First-principles data

r2SCAN+rVV10 predicts that amorphous C75H25 at 2.478 g/cm³ (remark: a learned potential made the glass; this method failed its lab check; its conductivities tend to be low) has an Allen–Feldman thermal conductivity κAF at 300 K of 1.72 W/m-K and a thermal diffusivity D at T = 300 K of 0.897 mm²/s. hybrid DFT (HSE06) gives hexagonal InTaS2 [P-6m2, #187] a calculated band gap with SOC of 0.00 eV. DFT (r2SCAN) gives orthorhombic MgTe2O5 [Pbcn, #60] an energy above the hull (EAH) of 10 meV per atom, a cohesive energy of the solid of 4.16 eV/atom, a calculated density of 5.11 g cm⁻³ and a formation energy per atom including spin-orbit coupling of -1.589 eV/atom. DFT (r2SCAN) gives Sn4P3 [R-3m] a real part of the dielectric function at 633 nm of -13 and an absorptive part ε2 of the complex permittivity for 633 nm light of 54.